Task: estimate the r2SCAN+SOC result for SrP2 (P21/c) (remark: The undoped crystal's own electrons and holes change the coefficient by 10 μV/K or more up to 10¹⁸ per cm³ at 900 K, and the second set's often at heavier doping and lower temperature too. Those values hang on the gap, and on giving electrons and holes the same relaxation time. r2SCAN usually makes a gap too narrow. HSE06 gives these bands a gap of 1.44 eV).
Answer: intrinsic electron or hole concentration at 600 K 3.2e+15 cm^-3 and intrinsic electron or hole concentration at 900 K 2.2e+17 cm^-3